crystal	symmetry	functional	result
K2PbZn2Se4	C2/m	r2SCAN+rVV10	barycentre of the filled part of the Zn 3d band referenced to the valence band edge E_v -7.08 eV; number of 4p electrons per selenium atom in filled states 5.1; barycentre of the filled part of the Se 4p band referenced to the valence band edge E_v -2.43 eV
Cs2TlAsCl6	P2_1/c	r2SCAN+rVV10	barycentre of the filled part of the As 4s band referenced to the valence band edge E_v -10.44 eV; number of 4p electrons per arsenic atom in filled states 2.2; number of 3p electrons per chlorine atom in filled states 5.5; barycentre of the filled part of the Cl 3p band referenced to the valence band edge E_v -3.41 eV
KNa2PuCl6	R3	r2SCAN+U	barycentre of the filled part of the Cl 3p band referenced to the valence band edge E_v -2.59 eV
K2BiInS4	P2/m	r2SCAN+rVV10	barycentre of the filled part of the In 5s band referenced to the valence band edge E_v -5.71 eV; number of 5p electrons per indium atom in filled states 1.5; number of 3p electrons per sulfur atom in filled states 4.9; barycentre of the filled part of the S 3p band referenced to the valence band edge E_v -1.94 eV
K2CaNpTe4	P2/m	r2SCAN+rVV10	barycentre of the filled part of the Te 5s band referenced to the valence band edge E_v -9.72 eV; number of 5p electrons per tellurium atom in filled states 4.9; barycentre of the filled part of the Te 5p band referenced to the valence band edge E_v -1.27 eV
Na2Ag2PuSe4	C2/m	r2SCAN	barycentre of the filled part of the Se 4p band referenced to the valence band edge E_v -2.29 eV
Tl2AgCrBr6	P2_1/c	r2SCAN+U+rVV10	barycentre of the filled part of the Cr 3d band referenced to the valence band edge E_v -2.41 eV; number of 4p electrons per bromine atom in filled states 5.4; barycentre of the filled part of the Br 4p band referenced to the valence band edge E_v -2.04 eV
LuHCl2	P6_3/mmc	r2SCAN+rVV10	barycentre of the filled part of the Cl 3p band referenced to the valence band edge E_v -2.71 eV
Cs3Ce2BiTe6	C2/m	r2SCAN+rVV10	barycentre of the filled part of the Bi 6s band referenced to the valence band edge E_v -11.13 eV; number of 6p electrons per bismuth atom in filled states 2.4; number of 5s electrons per tellurium atom in filled states 1.8; barycentre of the filled part of the Te 5s band referenced to the valence band edge E_v -10.56 eV; number of 5p electrons per tellurium atom in filled states 4.8; barycentre of the filled part of the Te 5p band referenced to the valence band edge E_v -2.00 eV
RbPaI6	C2/m	r2SCAN+rVV10	barycentre of the filled part of the I 5p band referenced to the valence band edge E_v -1.59 eV